Simulation summary

Calculations on holes in the valence band of Sr$_{2}$ZnF$_{6}$ (Cmce) with r2SCAN+SOC (remark: The holes are so heavy that they may hop rather than move in bands, which the calculation assumes) yield a Seebeck coefficient at 900 K (doping 1e+18 per cm³) of 860 μV/K, a Seebeck coefficient at 900 K (doping 1e+19 per cm³) of 662 μV/K, a Seebeck coefficient at 900 K (doping 1e+20 per cm³) of 463 μV/K and a Seebeck coefficient at 900 K (doping 1e+21 per cm³) of 262 μV/K.
Calculations on Sr$_{2}$BiAlO$_{6}$ (Fm$\bar{3}$m) with r2SCAN yield a calculated least direct gap of 0.92 eV and a calculated band gap with spin-orbit coupling of 0.96 eV.
With PET-MAD-S 1.6+D3(BJ) (machine-learned potential), we obtain for KLiSnS$_{2}$ (C2/m) (under an applied pressure of 2 GPa) a lowest optical phonon at the zone centre (negative if imaginary) of 32.62 cm⁻¹.
With HSE06, we obtain for Ba$_{4}$PdCuZn$_{2}$ (P$\bar{6}$m2) a density of states within about 0.2 eV of the Fermi level of 0.699 states/eV per atom.
With BEEF-vdW, we obtain for Sr4SeS2Te (Pmmm) a calculated band gap of 2.3 eV.
With HSE06, we obtain for O vacancy in Sr7Hf(BO3)6 (R-3) (site 18f at 0.01 0.74 0.8) a transition level above valence band (+2/+1) of 3.07 eV, a transition level below conduction band (+2/+1) of 3.05 eV, a transition level above valence band (+1/0) of 3.48 eV, a transition level below conduction band (+1/0) of 2.65 eV, a transition level above valence band (0/-1) of 5.81 eV and a transition level below conduction band (0/-1) of 0.32 eV.
With r2SCAN, we obtain for the (10$\bar{1}$1) surface plane of hexagonal plutonium(III) hydride (P6$_{3}$/mmc) (H-terminated, with 2 H beneath, from the bulk band edges) a surface ionization energy of 4.0 eV.
Calculations on NaIrF6 (R-3) (+1.5% uniaxial strain along [1-100]) with r2SCAN (remark: doubtful: the cells may be in different spin or electronic states, so their differences needn't come from the stated change) yield a lowest optical phonon at the zone centre (negative if imaginary) of 79.50 cm⁻¹.